Computed values

Formula & Symmetry & Method & Volume of the unit cell [Å³] & Number of formula units Z & Volume per atom [Å³] \\
\hline
monoclinic B3 O8 Tc1 & P2₁ & r²SCAN+rVV10 & 290.9 & 2 & 12.12 \\